DFT results

- Zr2AuAg [P4/mmm]: PET-OMat-S (machine-learned potential) ΔEf -0.27 eV atom⁻¹
- Fe0.75Al0.25BO3 [R-3c], random alloy: r2SCAN+U ΔEf -2.40 eV atom⁻¹
- LaRhF7 [P21/c]: r2SCAN ΔEf -2.94 eV atom⁻¹
- C12H10CuN4O4 [P21/c]: r2SCAN+rVV10 ΔEf -0.01 eV atom⁻¹
- CsGd2CuSe3S [Cmcm]: r2SCAN+rVV10 ΔEf -1.78 eV atom⁻¹
- LaZr3N5 [Pnma]: r2SCAN ΔEf -1.63 eV atom⁻¹
- BaHf7IrO16 [P1]: r2SCAN0 ΔEf -3.45 eV atom⁻¹
- Pt3Ni [Pmmm]: HSE06 (remark: doubtful: it includes the strain energy of another functional's geometry) ΔEf -0.19 eV atom⁻¹